formula; symmetry; case; functional; remark; result
La2MgAu4Ge3; #115; -; DFT-r2SCAN; -; "reflectance (450 nm) 52 %; reflectance (550 nm) 52 %; reflectance (633 nm) 52 %; reflectance (650 nm) 53 %"
Ga2PSb; Cm; -; DFT-r2SCAN; without LO-TO splitting; top optical phonon 356 cm⁻¹
YScRh4Ga2; P4/mmm; -; DFT-r2SCAN; -; "shear modulus 69.9 GPa; Young's modulus 184 GPa; Poisson ratio 0.31; density 9.10 g/cm³; hydrostatic bulk modulus 165 GPa; universal anisotropy index 0.02"
Ca2Rh4GaGe3; #115; -; DFT-r2SCAN; -; "mean Bader charge (Ca) 1.44 e; mean Bader charge (Rh) -0.85 e; mean Bader charge (Ga) 0.37 e; mean Bader charge (Ge) 0.05 e"
LaRh2Ga2; #129; (112) face, RhGa termination above La2Rh2Ga2; DFT-r2SCAN; -; surface energy 1.27 J/m²
Li2BaGeO4; #121; -; rigid-ion Morse (force field); -; "elastic constant C44 23.97 GPa; Poisson's ratio (Hill average) 0.315; longitudinal speed of sound in a polycrystal 5.091 km/s; transverse speed of sound in a polycrystal 2.647 km/s; elastic Debye temperature 374.9 K"
Tl2AgBrCl2; #65; -; DFT-r2SCAN; -; net moment 0.00 μB per atom
LiSrSb; Pnma; -; r²SCAN + spin-orbit coupling; The undoped crystal's own electrons and holes change the coefficient by 10 μV/K or more up to 10¹⁸ per cm³ at 900 K, and the second set's often at heavier doping and lower temperature too. Those values hang on the gap, and on giving electrons and holes the same relaxation time. r2SCAN usually makes a gap too narrow. HSE06 gives these bands a gap of 1.01 eV; "undoped Seebeck coefficient (600 K) 56 μV/K; undoped Seebeck coefficient (900 K) 16 μV/K"